- Li2LaAlH8 [P-1]: r2SCAN meta-GGA unit cell volume (12 atoms) 115.8 Å³